formula; symmetry; method; result
orthorhombic Ta2PtSn3; #51; DFT-PBEsol; cell volume (12 atoms) 240.0 Å³
monoclinic Mg3CdHgSeTe4; #8; MACE-MPA-0 (machine-learned potential); "cell volume V 683.8 Å³; number of formula units Z 2"